Simulation summary

With DFT (r2SCAN), we obtain for CsLu2Cu3Se5 [No. 63] a volume of the unit cell of 1015 Å³ and a number of formula units Z of 4.
Calculations on YAl3O6 [No. 146] with DFT (LDA) yield a conventional cell volume (hexagonal axes, 30 atoms) of 279.8 Å³.
With DFT (r2SCAN), we obtain for Ni8P [I4/mmm] a volume of the unit cell (18 atoms) of 187.4 Å³ and a volume per atom of 10.41 Å³.
Calculations on AgHg2Te2I [No. 44] with r2SCAN+rVV10 yield a volume of the conventional unit cell of 417.5 Å³ and a number of formula units Z of 2.
With DFT-PBEsol, we obtain for RbCoS2 [R-3m] a cell volume (hexagonal axes) of 223.5 Å³ and a number of formula units Z of 3.
Calculations on Sr3Au2Te2 [No. 166] with DFT (r2SCAN) yield a cell volume (hexagonal axes) of 685.0 Å³ and a number of atoms in the cell of 21.
Calculations on Zr4PdAg [No. 65] with HISS+SOC yield a unit cell volume of 248.8 Å³ and a number of formula units Z of 2.
With r2SCAN+rVV10, we obtain for CdMg4S2Se3 [No. 160] a unit cell volume (hexagonal axes) of 752.3 Å³, a number of formula units Z of 3 and a volume per atom of 25.08 Å³.